{"formula": "Co-Al compound Co2Al5", "sg": "P63/mmc, hexagonal", "case": "(11-20)-oriented surface", "xc": "RPBE", "adsorption energy of H by RPBE [eV]": -0.25}
{"formula": "MgZnS2", "sg": "P-4m2", "xc": "r²SCAN+rVV10", "density [g/cm³]": 3.06, "energy above competing phases [meV/atom]": 46, "cohesive energy [eV/atom]": 3.70}
{"formula": "Na-Sr-Eu-Bi compound Na3SrEu2Bi3", "sg": "Amm2, orthorhombic", "xc": "HSE", "calculated band gap [eV]": 0.8}
{"formula": "chromium titanium oxide CrTi6O12", "sg": "P-1, triclinic", "xc": "r²SCAN+U", "effective density of valence states at 300 K [per cm³]": 3.8e+20, "distance to the next valence band of its spin [eV]": 0.03, "distance to the valence top of the other spin [eV]": 2.83}
{"formula": "BeCd2MgSe3Te", "sg": "Cm, monoclinic", "xc": "GGA-PBEsol", "hole mass (harmonic mean over directions) [m_e]": 0.315, "shear modulus (Hill average) [GPa]": 19.39, "Young's modulus (Hill average) [GPa]": 51.79, "highest zone-centre vibration of the computed cell [cm⁻¹]": 438.4, "energy of mixing from BeMgCd2Te4 and BeMgCd2Se4 in the P-42m structure [meV/atom]": 13.56, "Poisson's ratio (Hill average)": 0.335}
{"formula": "RbAg2IBr6", "sg": "P1", "xc": "r²SCAN+rVV10", "field gradient Vzz (Rb) [×10²¹ V/m²]": -3.20, "field gradient's asymmetry (Rb)": 0.67, "quadrupole coupling size (Rb) [MHz]": 10.3, "highest NQR line (Rb) [MHz]": 5.54, "field gradient Vzz (I) [×10²¹ V/m²]": -145, "field gradient's asymmetry (I)": 0.11}
{"formula": "ScNiAs", "sg": "F-43m", "xc": "LDA", "volume [Å³/atom]": 15}
{"formula": "tetragonal CsAuCl3(001) covered by rock-salt LaBi(100)", "xc": "r²SCAN+rVV10 with HSE06 band edges", "remark": "this method failed a lab check: a barrier's change between two metals on one substrate", "electron barrier [eV]": 0.0765, "hole barrier [eV]": 0.763}
{"formula": "rubidium gold bromide Rb2AuBr", "sg": "Cmcm, orthorhombic", "xc": "r²SCAN+rVV10 shifted to the HSE06 gap", "refractive index at 589 nm (along a)": 2.27, "refractive index at 589 nm (along b)": 2.42, "refractive index at 589 nm (along c)": 2.69}
{"formula": "Ba2MgS3", "sg": "Pnma", "xc": "r²SCAN", "r2SCAN gap without the coupling [eV]": 2.69}
{"formula": "CaCuS2SeY", "sg": "Cmcm, orthorhombic", "case": "hole carriers", "xc": "r²SCAN+SOC", "Seebeck coefficient at 600 K (doping 1e+18 per cm³) [μV/K]": 687, "Seebeck coefficient at 600 K (doping 1e+19 per cm³) [μV/K]": 489, "Seebeck coefficient at 600 K (doping 1e+20 per cm³) [μV/K]": 294, "Seebeck coefficient at 600 K (doping 1e+21 per cm³) [μV/K]": 112}
{"formula": "MnO3Si", "sg": "I41/a, tetragonal", "xc": "r²SCAN+U", "magnetic moment [μB/atom]": 0.0}
{"formula": "Mn-Ag-Zn compound MnAgZn2", "sg": "Fm-3m, cubic", "xc": "r²SCAN", "site moments (Mn) [μB]": 3.97, "site moments (Zn) [μB]": -0.04}
{"formula": "Fe3Rh4Zn", "sg": "R-3m", "xc": "r²SCAN+SOC", "spin magnetisation [T]": 1.50}
{"formula": "barium aluminum silicide Ba2Al7Si", "sg": "P-4m2, tetragonal", "case": "(001)-oriented surface, terminated by a half-occupied layer of Ba, with Al and AlSi beneath and, on the other side, terminated by a half-occupied layer of Ba, with Al and 2 Al beneath", "xc": "r²SCAN", "mean surface energy [J/m²]": 1.01, "mean tensile surface stress averaged over directions [N/m]": 1.3}
{"formula": "palladium platinum antimonide PdPtSb4", "sg": "P21/c, monoclinic", "xc": "HSE", "calculated band gap with spin-orbit coupling [eV]": 0.00}